Within r2SCAN+rVV10, Fr4PuO5 [I4, No. 79] is found to have an E_hull of 11 meV per atom, a density ρ of 8.10 g cm⁻³ and a ΔH_f (incl. SOC) of -2.165 eV atom⁻¹.
Within r2SCAN+U shifted to the HSE06 gap, chromium(III) tetraphosphate [P2_1/c, No. 14] is found to have an index of refraction at 589 nm almost perpendicular to the ab-plane of 1.68, a refractive index at 589 nm in a direction 4° from the a axis of 1.71 and a RI at 589 nm (along b) of 1.72.
TaNbVRu [P4mm, No. 99] was studied in r2SCAN, where its per-atom electron population of the occupied Ru(4d) states equals 7.3 and its normalized first moment of the occupied Ru 4d projected density of states about E_F equals -3.19 eV.
CaMg2Au2 [I4/mmm, No. 139] was studied in r2SCAN, where its product of resistivity and electron mean free path along the least favourable axis equals 12.6 ×10⁻¹⁶ Ω m².